At the r2SCAN+rVV10 level, ScNi2(111) deposited on Ti3SiC2(0001) shows a work of separation of 4.59 J m-2 and a shortest interatomic distance across the interface of 2.20 Å. According to r²SCAN, Al8Ba3Mg3 in Immm has an elastic stiffness C44 of 35.5 GPa, an elastic stiffness C55 of 30.8 GPa and an elastic stiffness C66 of 57.3 GPa. At the HSE06 level, Al2IrRu2Ti in Cmmm shows a lowest Γ-point phonon frequency excluding acoustic modes (imaginary reported as negative) of 127.1 1/cm. According to r²SCAN, AuCa2Pt in Amm2 (+2.4% [100] uniaxial strain) (remark: doubtful) has a strain energy per atom of 2.289 meV atom⁻¹. At the r²SCAN level, Mo4V4W in I4/mmm shows an occupation n_3d per V atom of 3.9, an occupied V 3d band center relative to the Fermi level of -1.57 eV, an occupation n_5d per W atom of 5.1, an occupied W 5d band center relative to the Fermi level of -2.18 eV, an occupation n_4d per Mo atom of 5.3 and an occupied Mo 4d band center relative to the Fermi level of -2.40 eV. At the r²SCAN level, CaY3Pt8 in P3m1 shows a perceptual lightness L* of 78, a CIELAB a* of 0.00, a CIELAB b* (+ yellow, − blue) of -1 and a C*ab of 1. At the r²SCAN level, NO7W3 in Amm2 shows a shear modulus μ of 94 GPa and an elastic modulus of 246 GPa. According to r²SCAN, TiPt9Ga2 in P4/mmm has an abs. cross section per particle volume (small sphere in water, 400–700 nm) of 8.2 μm²/μm³ and an abs. cross section per particle volume (small sphere in water, 700–1350 nm) of 2.9 μm²/μm³. At the vdW-DF3-opt2 level, AgCCa2 in Cmcm shows a density of states N(E) averaged over approximately EF ± 0.4 eV of 0.683 states/eV per atom. At the r2SCAN+rVV10 level, CuSb2Xe4F20 in I-4 shows a c-axis hole mass mh,c of 17 m₀. At the r²SCAN level, CaNi2Si in Cmcm shows a reflectance (λ = 450 nm) of 49 %, a reflectance (λ = 550 nm) of 54 %, a reflectance (λ = 633 nm) of 55 % and a reflectance (λ = 650 nm) of 55 %. According to r²SCAN, KAlSi in P4/nmm has a volumetric mass density of 2.10 g/cm³, an energy above the lowest-energy combination of other phases of -60 meV atom⁻¹, a cohesive energy of the solid of 3.19 eV per atom and a DOS(EF) of 0.15 per eV per atom. According to r2SCAN+rVV10, Ba2S5Se3Ta4 in Pm has a B0 of 70 GPa. According to r2SCAN+rVV10, BiSe6Zr2 in C2/m has a theoretical Eg^SOC of 0.00 eV. According to PBE0, O2Sn in Pnma (nonmagnetic calculation) has a formation energy from the elements of -1.61 eV per atom. In experiments on O2Sn (rutile, P42/mnm), the formation enthalpy is -138.8 kcal/mol. According to r2SCAN+SOC, AlCl4FK2 in P4/mmm has a r2SCAN gap with SOC of 5.60 eV.